Calculated properties

r2SCAN meta-GGA gives Y3ScMg (C2/m) an atomic volume of 30 A^3/atom.

r2SCAN meta-GGA gives NaS4YZr (P2/m) an atomic volume of 24 A^3/atom.